DFT-r2SCAN run on TiMo7 in P4/mmm, No. 123 finished: minimum matching area on GaN(0001) within 2% lattice mismatch = 140 Å², epitaxial strain on GaN(0001) (best simple match) = 12.4 %